DFT results

Formula  Space group  System  Theory  Remark  Result
Tl2TeBr6  P4/mnc  -  r2SCAN+rVV10 shifted to the HSE06 gap  -  direct absorption edge (α = 1 μm⁻¹) 2.84 eV; computed absorption edge offset above Eg 0.21 eV; direct absorption edge (α = 10 μm⁻¹) 2.94 eV; direct optical absorption coefficient α at λ = 589 nm 0.00 per μm; ideal solar conversion efficiency of a 0.5 micron thick PV cell without phonon-assisted absorption 6.0 %
lautarite (calcium iodate)  -  -  DFT (r2SCAN)  -  mean Bader basin volume V_Bader of Ca 12.0 Å3; mean Bader basin volume V_Bader of I 17.3 Å3; mean Bader basin volume V_Bader of O 15.9 Å3
tetragonal La₄PdGe₂  I4̄2d  -  DFT (r2SCAN)  -  R at λ = 450 nm 48 %; R at λ = 550 nm 50 %; R at λ = 633 nm 51 %; R at λ = 650 nm 51 %
orthorhombic MgNiZn  Imma  -  DFT (r2SCAN)  -  shear modulus of elasticity 55.7 GPa; Young's modulus of elasticity 142 GPa; Poisson's ratio σ 0.28; crystal density 5.81 g cm⁻³; bulk modulus 107 GPa; universal anisotropy index A^U 0.23
monoclinic YBiO₂Te  P2₁/m  -  DFT (PBEsol)  -  enthalpy of formation -1.99 eV per atom
cubic Mn₂₃C₆  Fm3̄m  dilute vanadium-for-Mn substitution  DFT (r2SCAN)  -  dissolution enthalpy under solute-saturated conditions 0.51 eV; change in volume on solute incorporation 0.1 Å³ per solute atom; impurity moment μ_imp -1.1 μB
trigonal LiLuSTe  P3m1  -  DFT (PBEsol)  -  lowest q = 0 optical phonon frequency ν_opt (minus sign if imaginary) 86.81 cm^-1
monoclinic Li₂AlO(BO₃)  P2₁/c  p-type transport  r2SCAN+SOC  The holes are so heavy that they may hop rather than move in bands, which the calculation assumes  600 K Seebeck coefficient when doped to 1e+18 carriers per cubic centimeter 820 μV/K; 600 K Seebeck coefficient when doped to 1e+19 carriers per cubic centimeter 622 μV/K; 600 K Seebeck coefficient when doped to 1e+20 carriers per cubic centimeter 423 μV/K; 600 K Seebeck coefficient when doped to 1e+21 carriers per cubic centimeter 222 μV/K
hexagonal InGaO₃  -  Sn-for-In substitution, defect formation energy minimized over growth conditions  r2SCAN with HSE06 band edges  -  midgap formation energy -1.47 eV
trigonal Hf₃P₂S₃  P3m1  -  r2SCAN+rVV10  -  enthalpy of formation -1.54 eV per atom
trigonal ZnAlSbTe  P3m1  -  r2SCAN+rVV10  -  crystal density 4.95 g cm⁻³; decomposition energy (negative if stable) 16 meV/atom; cohesive energy per atom 3.05 eV per atom
hexagonal Hf₅CuSb₃  P6₃/mcm  -  DFT (r2SCAN)  -  vibrational free energy at 50 K 23 meV/atom; vibrational free energy at 100 K 18 meV/atom; vibrational free energy at 200 K -5 meV/atom; vibrational free energy at 298 K -40 meV/atom; vibrational free energy at 600 K -191 meV/atom; vibrational free energy at 1000 K -452 meV/atom
hexagonal NbNiZn  P6₃/mmc  -  DFT (r2SCAN)  -  interband contribution to ε2 at 0.5 eV 13; interband contribution to ε2 at 0.75 eV 21; interband contribution to ε2 at 1 eV 39; interband contribution to ε2 at 1.25 eV 54; interband contribution to ε2 at 1.5 eV 43; interband contribution to ε2 at 2 eV 34
hexagonal Zr₃Cu₄Ge₂  P6̄2m  neutral vacant Zr site, zirconium-rich environment  DFT (r2SCAN)  -  E_form 3.09 eV
ε-niobium nitride  P6₃/mmc  -  DFT (r2SCAN)  -  magnetic moment per atom 0.00 μB per atom
tetragonal Sr₂CuCrO₃S  P4/nmm  at T = 300 K  DFT (r2SCAN)  -  lattice thermal conductivity κL of an individual 100 nm crystallite along the a axis 2.3 W m-1 K-1; lattice thermal conductivity along the b axis within a single 100 nm grain 2.3 W m-1 K-1; lattice thermal conductivity κL of an individual 100 nm crystallite along the c axis 0.82 W m-1 K-1
NaNO₃(101̄1) covered by hexagonal GaN(112̄0)  -  -  r2SCAN+rVV10 with HSE06 band edges  -  Ev(GaN) - Ev(NaNO₃) 2.23 eV; Ec(GaN) - Ec(NaNO₃) 0.299 eV
tetragonal FeHfTaO₆  P4₂nm  -  r2SCAN+U  -  volume per atom 11.6 Å³ per atom
orthorhombic TiVPd₄  Pmmm  -  DFT (r2SCAN)  -  bulk modulus 172 GPa
K2NiF4-type calcium orthogermanate  -  (110) face, top layer half a layer of O, then Ca₂GeO₂, from the bulk band edges  DFT (r2SCAN)  -  surface electron affinity 2.50 eV
orthorhombic YGa₄  Pnma  spin polarization neglected  DFT (r2SCAN)  -  enthalpy of formation -0.44 eV per atom
Cs2As3  Fmmm  neutral F interstitial, 30-atom cell  r2SCAN+D4  -  computed largest spacing between adjacent energy levels near the Fermi level 0.817 eV; computed HOMO-LUMO energy gap ΔEHL 0.000 eV
monoclinic Rb₂VSe₂S  C2/m  -  r2SCAN+rVV10  -  hole effective mass along the b axis 1.6 m₀; m* of holes at 2° from the c-axis 27 m₀
orthorhombic SrNi₅As₃  Cmcm  neutral vacant As site, 8f site at (0, 0.38, 0.54), As-rich conditions  DFT (r2SCAN)  -  E_f (unrelaxed) 3.13 eV; total magnetic moment change ΔM 0.0 μB